DFT results

crystal & space group & method & bulk modulus [GPa] \\
\hline
Hf₂SnBiSb₂ & Cm, No. 8 & MACE-MPA-0 (machine-learned potential) & 91 \\